r2SCAN+rVV10 run on Al2AsP (P-4m2), (113)-oriented surface finished: surface energy γ = 1.30 J m-2
DFT-r2SCAN run on Pt2VTa (Cmmm) finished: main component V_zz of the EFG tensor at V = 1.49 ×10²¹ V/m², asymmetry parameter of the electric field gradient at V = 0.55
DFT-PBEsol run on SnBa2Ge (Amm2), +0.75% (001) biaxial strain finished: lowest q = 0 optical phonon frequency ν_opt (minus sign if imaginary) = 63.78 cm-1
DFT-r2SCAN run on Cr3AlFeMgO8 (P1) finished: average spin moment per Fe atom including induced moments = 3.92 μB
DFT-r2SCAN run on HfMg4Sc5 (P4/mmm) finished: magnetic moment per atom = 0.00 μB/atom
DFT-r2SCAN run on sodium tetrachloropalladate (P4/ncc) (remark: without LO-TO splitting) finished: highest phonon wavenumber at q = 0 (without LO–TO splitting) = 322 cm-1
DFT-r2SCAN run on PdGa (P213) finished: phonon cutoff energy = 29 meV
r2SCAN+U run on MoCrF6 (R-3), T = 600 K finished: median free path of the heat carriers = 16 nm, median speed of heat-carrying phonons = 3.5 km s⁻¹, κ-weighted median phonon relaxation time = 4.1 ps